Simulation summary

When TlBiO3 (space group Pm-3m, no. 221) is calculated with r2SCAN, the unit-cell volume (5 atoms) is 77.27 Å³ and the volume per atom is 15.45 Å³. When cadmium tin arsenide (space group Pbam, no. 55) is calculated with r2SCAN+rVV10, the unit-cell volume is 893.4 Å³, the number of atoms in the cell is 32 and the volume per atom is 27.92 Å³. When Pd2TeS3 (space group Pc, no. 7) is calculated with PBEsol, the unit-cell volume is 234.9 Å³, the number of atoms in the cell is 12 and the volume per atom is 19.57 Å³. When Cd3ZnTe4 (space group Pm) is calculated with PBEsol, the unit-cell volume is 261.2 Å³ and the number of atoms in the cell is 8. We ran SevenNet-l3i5 (machine-learned potential) on NiHf (space group P21/m) (remark: doubtful) and found that its unit-cell volume (Z = 2) is 64.74 Å³. We ran PBE on cubic perovskite strontium titanate and found that its unit-cell volume is 61.00 Å³ and its number of formula units Z is 1. We ran r2SCAN on SrAlGe3 (space group I4mm) and found that its unit-cell volume (10 atoms) is 221.5 Å³. When Re3Cr2 (space group P4/mmm, no. 123) is calculated with PET-OMat-S (machine-learned potential), the unit-cell volume is 137.0 Å³, the number of atoms in the cell is 10 and the volume per atom is 13.70 Å³. When TiNi5 (space group F-43m, no. 216) is calculated with EAM (force field), the unit-cell volume (24 atoms) is 292.6 Å³. We ran r2SCAN+rVV10 on YCrNbO7 (space group P21/c, no. 14) and found that its unit-cell volume (Z = 4) is 539.2 Å³. When NaScTe2 (space group R-3m, no. 166) is calculated with PBEsol, the unit-cell volume (hexagonal axes) is 336.2 Å³ and the number of formula units Z is 3. When NaRhSe2 (space group R-3m, no. 166) is calculated with rev-vdW-DF2, the unit-cell volume (hexagonal axes, 12 atoms) is 244.8 Å³.